DFT results

r²SCAN run on Cu8O7 (space group Cm) finished: spin polarisation at the Fermi level = -100 %
r²SCAN run on ScZrFeRu (space group F-43m) finished: spin polarisation at the Fermi level = -6 %